Calculated properties

Calculations on Ge on As's site in ScAsS3 [Pnma] with r2SCAN+rVV10, against HSE06's band edges (remark: relaxed again to a c axis 8% shorter than its try's) yield a defect's donor level, below the conduction-band bottom of 1.14 eV, a defect's acceptor level, above the valence-band top of 0.45 eV and a defect's deepest level, from the nearer band edge of 0.45 eV. Calculations on H_i in Y3Ga5O12 [Ia-3d, cubic] with r2SCAN, against HSE06's band edges yield a defect's donor level, below the conduction-band bottom of 0.99 eV, a defect's deepest level, from the nearer band edge of 0.99 eV, a defect's acceptor level, above the valence-band top of 4.36 eV and a formation energy of interstitial H⁺ at the valence-band top, from H2 gas of -2.06 eV. With r2SCAN+rVV10, against HSE06's band edges, we obtain for interstitial H in ZnS2 [P-421m] (remark: relaxed again to a c axis 19% shorter than its try's) a defect's donor level, below the conduction-band bottom of 1.54 eV, a defect's acceptor level, above the valence-band top of 1.14 eV, a defect's deepest level, from the nearer band edge of 1.14 eV and a formation energy of interstitial H⁺ at the valence-band top of 0.38 eV.